Computed values

With r2SCAN meta-GGA, we obtain for FeCoNi2 in Cmcm a net magnetic moment of 5.81 μB/formula unit.

Calculations on Cu2CrScO4 in C2/m with r2SCAN meta-GGA yield a net magnetic moment of 0.00 μB/formula unit.

With r2SCAN meta-GGA, we obtain for ScIn2N3 in Pnma a net magnetic moment of 0.00 μB/formula unit.

Calculations on Ti4VC5 in I4/m with r2SCAN meta-GGA yield a net magnetic moment of 0.00 μB/formula unit.

Calculations on Be7BO7N in P3m1 with r2SCAN meta-GGA yield a net magnetic moment of 0.00 μB/formula unit.

Calculations on Y5Si3 in P63/mcm with r2SCAN meta-GGA yield a net magnetic moment of 0.00 μB/formula unit.

With r2SCAN meta-GGA, we obtain for MgMnSn in P4/nmm a net magnetic moment of 0.00 μB/formula unit.

With PBE+U, we obtain for Ag4Cr3MnO8 in C2/m (remark: another spin order may be lower) a net magnetic moment of 12.99 μB/formula unit.

With r2SCAN meta-GGA, we obtain for Co8Pt in I4/mmm a net magnetic moment of 15.51 μB/formula unit.

With r²SCAN+rVV10, we obtain for La3Bi5O8I4Cl4 in P4mm a net magnetic moment of 0.00 μB/formula unit.

With BEEF-vdW, we obtain for AgMnSe2 in I-42d (remark: not the ground state) a net magnetic moment of 0.01 μB/formula unit.

With r2SCAN meta-GGA, we obtain for DyNb2Al4 in I4/mmm (remark: another spin order may be lower) a net magnetic moment of 4.90 μB/formula unit.

Calculations on TiCoGe in P-62m with DFT (PBE) yield a net magnetic moment of 0.26 μB/formula unit.

Calculations on CuCdCrF6 in P-31c with r2SCAN meta-GGA (remark: another spin order may be lower) yield a net magnetic moment of 3.00 μB/formula unit.

With r2SCAN meta-GGA, we obtain for Na3Sn in I4/mmm a net magnetic moment of 0.00 μB/formula unit.

With r²SCAN+rVV10, we obtain for CaGe3Se4 in R3m a net magnetic moment of 0.00 μB/formula unit.

Calculations on La2Br in P-3m1 with r²SCAN+rVV10 yield a net magnetic moment of 0.8 μB/formula unit.

With r2SCAN meta-GGA, we obtain for TiMnAs in P4/nmm a net magnetic moment of 1.90 μB/formula unit.

Calculations on Mn2Sb in P4/nmm with HSE06 hybrid DFT (remark: not the ground state) yield a net magnetic moment of 8.87 μB/formula unit.

Calculations on Cs4TlCl6 in P4/mnc with r²SCAN+rVV10 yield a net magnetic moment of 0.00 μB/formula unit.

With r²SCAN+rVV10, we obtain for Mg2HgZn2Se5 in I-4m2 a net magnetic moment of 0.00 μB/formula unit.

With HSE06 hybrid DFT, we obtain for CrMn3Te8 in R-3m a net magnetic moment of 11.71 μB/formula unit.

With r²SCANh, we obtain for Ba2AuP in Fm-3m a net magnetic moment of 0.00 μB/formula unit.

Calculations on FeCoNi in Imm2 with DFT (PBEsol) yield a net magnetic moment of 4.85 μB/formula unit.